Calculations on CaMnBeP2 in P21/m with r2SCAN yield a stabilisation energy of spiral magnetic order with respect to the lowest-energy collinear order of 6.6 meV per magnetic atom, a spin-spiral period of 17 angstrom, a departure from collinearity between the closest mutually rotated neighbouring moments in the spiral of 41 deg and a magnitude of the spin-spiral wave vector q of 212 ° per nm.